Calculations on CrV2O5 (chromium vanadium oxide) (Cc, monoclinic) with r²SCAN+U yield a depth of the opposite-spin VBM below the overall VBM of 2.39 eV and a CBM offset between the two spin channels of 0.89 eV.
With DFT (r2SCAN), we obtain for Ba2Gd2O5 (barium gadolinium oxide) (P4mm, tetragonal) a theoretical band-gap energy of 2.72 eV.
Calculations on VPd4Au3 (Fmmm) (-3% biaxial strain in the (001) plane, other dimensions held) with PBEsol+DMFT yield a largest screened d-shell local moment in the paramagnetic phase of 1.947 μ_B, a max. instantaneous d moment of 2.543 μ_B and a QP mass enhancement of 2.534.
With r²SCAN with HSE06 band edges, we obtain for interstitial Zn in CdZn4S5 (P3m1) (remark: further charges may be stable) a ZPL energy for hole capture by the +1 charge state of 1.57 eV, a relaxation energy E_rel (hole capture, initial charge +1) of 0.41 eV, an Eem (radiative h⁺ capture, initial charge +1) of 1.15 eV and an emission linewidth at 300 K for hole capture by the +1 charge state of 0.37 eV.
With DFT (r2SCAN), we obtain for the (N(O) + Va(O)) complex in cubic scandium oxide a complex binding energy (isolated defects minus complex) for (N(O)-Va(O))⁺⁴ formed from N(O)⁺² + Va(O)⁺² of -0.44 eV, a complex binding energy (isolated defects minus complex) for (N(O)-Va(O))⁺² formed from N(O)⁰ + Va(O)⁺² of 0.29 eV, a complex binding energy (isolated defects minus complex) for (N(O)-Va(O))⁺¹ formed from N(O)⁻¹ + Va(O)⁺² of 0.84 eV, a complex binding energy (isolated defects minus complex) for (N(O)-Va(O))⁰ formed from N(O)⁻¹ + Va(O)⁺¹ of 0.40 eV and a complex binding energy (isolated defects minus complex) for (N(O)-Va(O))⁻¹ formed from N(O)⁻¹ + Va(O)⁰ of 0.07 eV.
Calculations on a statistically disordered mixed crystal of Al0.108Ga0.892P (F-43m, cubic) with hybrid DFT (HSE06) yield a theoretical band-gap energy of 2.28 eV.
With DFT (r2SCAN), we obtain for WFe2B4 (tungsten iron boride) (Immm, orthorhombic) a stiffness matrix element C11 of 578 GPa, a stiffness matrix element C12 of 158 GPa, a stiffness matrix element C13 of 122 GPa, a stiffness matrix element C22 of 489 GPa, a stiffness matrix element C23 of 147 GPa and a stiffness matrix element C33 of 514 GPa.
With SevenNet-0 (machine-learned potential), we obtain for TiAlS3 (titanium aluminum sulfide) (Pnma, orthorhombic) (remark: without LO-TO splitting) a highest phonon wavenumber at q = 0 (without LO–TO splitting) of 403 cm⁻¹.
Calculations on K4Ca4BiAs3 (I4mm) with DFT (r2SCAN) (remark: doubtful) yield a directional harmonic mean hole mass ⟨1/mh*⟩⁻¹ of 4.148 m0.
Calculations on TiSn3O8 (titanium tin oxide) (Immm, orthorhombic) with r²SCAN+D3(BJ) yield a theoretical band-gap energy of 2.50 eV.
With DFT (PBEsol), we obtain for the Co-Ni-Cu compound Co2Ni2Cu3 (Imm2, orthorhombic) a ΔHf of 0.11 eV/atom.
Calculations on the Ta-Nb compound Ta11Nb5 (Pm, monoclinic) with DFT (r2SCAN) yield a Ta 5d projected DOS at the Fermi level (states/eV per Ta atom) of 1.10 and a Nb 4d projected DOS at the Fermi level (states/eV per Nb atom) of 1.06.
With r²SCAN+U, we obtain for Zn3Mn9O16 (zinc manganese oxide) (P-4m2, tetragonal) a saturation magnetic polarisation Js of 0.19 T.
Calculations on Cd4SeS3 (R3m) with r²SCAN and r²SCAN+rVV10 (remark: signs depend on the cell's orientation) yield a r33^ion of -1.16 pm/V, a r22^ion of -0.88 pm/V, a r13^ion of 0.62 pm/V and a r51^ion of 0.60 pm/V.
With r²SCAN+rVV10 with HSE06 band edges, we obtain for R-3m sodium azide (01-12) covered by Fm-3m lanthanum nitride (100) a valence band offset Ev(LaN) − Ev(NaN3) of 2.88 eV and a conduction band offset Ec(LaN) − Ec(NaN3) of -1.72 eV.
With DFT (r2SCAN), we obtain for a (10-10)-oriented surface of ErCuGe (erbium copper germanide) (P63mc, hexagonal) (outermost layer half a plane of Er, subsurface CuGe) a direction-averaged surface stress (tensile positive) of -0.6 N/m.
Calculations on C7H6CoN4 (C2/c, monoclinic) with r²SCAN+rVV10 shifted to the HSE06 gap yield a direct absorption edge (α = 1 μm⁻¹) of 4.13 eV, a theoretical E_onset − Eg of 0.02 eV, a direct absorption edge (α = 10 μm⁻¹) of 4.19 eV, a direct optical absorption coefficient α at λ = 589 nm of 0.00 per μm and a maximum theoretical PV efficiency for a 0.5-micrometer-thick absorber (direct absorption only) of 0.0 %.
Calculations on the (Sn(Si) + C(i)) complex in Si (silicon) with DFT (r2SCAN) yield a (+1/0) thermodynamic transition level above the valence band edge of 0.14 eV and a (0/-1) thermodynamic transition level above the valence band edge of 0.76 eV.
With r²SCAN+U, we obtain for Fe4Ti2O9 (iron titanium oxide) (P-1, triclinic) a stiffness matrix element C44 of 75.4 GPa, a stiffness matrix element C55 of 81.1 GPa, a stiffness matrix element C66 of 64.5 GPa, a stiffness matrix element C14 of -11.3 GPa, a stiffness matrix element C15 of -11.8 GPa and a stiffness matrix element C16 of -7.0 GPa.
Calculations on BaGeO3 (C2/c) with DFT (r2SCAN) yield a Vzz(Ge) of -12.5 ×10²¹ V/m², an asymmetry parameter of the electric field gradient at Ge of 0.74, a magnitude of CQ(Ge) of 59.1 MHz and a frequency of the uppermost Ge NQR line of 9.40 MHz.
Calculations on Y4MgRh3O12 (yttrium magnesium rhodium oxide) (P-1, triclinic) with hybrid DFT (HSE06) yield a theoretical smallest direct gap of 0.27 eV.
With DFT (r2SCAN), we obtain for Al3O3N (R-3m, rhombohedral) a hole effective mass in the ab plane of 1.4 m0 and a mh* along c of 3.8 m0.
Calculations on Ba2Cu2Te2S (C2/m, monoclinic) with r²SCAN+rVV10 yield a magnitude of CQ(S) of 12.5 MHz and a frequency of the uppermost S NQR line of 6.27 MHz.
With DFT (r2SCAN), we obtain for the Hf-Pt-Al compound HfPtAl (P-62c, hexagonal) an atomic volume of 17.4 Å³ per atom.
Calculations on conduction-band electrons in SrSF (Cmce, orthorhombic) with HSE06 with spin–orbit coupling yield a thermopower S with 1e+18 carriers/cm³ at 600 K of -783 uV/K, a thermopower S with 1e+19 carriers/cm³ at 600 K of -585 uV/K, a thermopower S with 1e+20 carriers/cm³ at 600 K of -386 uV/K and a thermopower S with 1e+21 carriers/cm³ at 600 K of -182 uV/K.
Calculations on MoSTe (C2/m, monoclinic) with hybrid DFT (HSE06) yield a N(E) within ~0.2 eV of EF of 0.234 states/eV per atom.
With DFT (r2SCAN), we obtain for CaCrRuP2 (calcium chromium ruthenium phosphide) (I-4m2, tetragonal) a compression modulus of 97 GPa.
Calculations on KNiIO6 (P312) with DFT (r2SCAN) yield a stiffness matrix element C11 of 191 GPa, a stiffness matrix element C12 of 72.9 GPa, a stiffness matrix element C13 of 22.6 GPa, a stiffness matrix element C33 of 59.4 GPa, a stiffness matrix element C44 of 17.2 GPa and a stiffness matrix element C15 of -6.4 GPa.
Calculations on a (111)-oriented surface of W-Ir compound WIr7 (Fm-3m, cubic) with DFT (r2SCAN) yield an E_surf of 2.59 J/m^2.
With r²SCAN with spin–orbit coupling, we obtain for conduction-band electrons in LaPdP (lanthanum palladium phosphide) (P63/mmc, hexagonal) (remark: The undoped crystal's own electrons and holes change the coefficient by 10 μV/K or more up to 10²¹ per cm³ at 300 K, up to 10²¹ at 600 K and up to 10²¹ at 900 K, and the second set's often at heavier doping and lower temperature too. Those values hang on the overlap, and on giving electrons and holes the same relaxation time. r2SCAN can close a real gap. HSE06 gives these bands no gap) a maximum power factor per unit relaxation time (PF/τ) at 600 K of 3.3 ×10¹⁰ W/(m K² s) and a maximum power factor per unit relaxation time (PF/τ) at 900 K of 5.9 ×10¹⁰ W/(m K² s).
Calculations on LaNi2SbN (Cmcm, orthorhombic) with DFT (PBEsol) yield a ΔHf of -0.72 eV/atom.
With DFT (r2SCAN), we obtain for HfMn3Rh4 (Im-3m) an unscreened free-carrier plasma energy ħω_p of 4.33 eV, a ħω of the lowest plasmon of 22.42 eV, a plasmonic quality factor −ε1/ε2 at 633 nm of 0.02, a solar absorptance αs (opaque) of 44 %, a luminous transmittance T_lum for a 10 nm thin film of 27 % and a ⟨ε2^inter⟩ (800–2500 nm) of 27.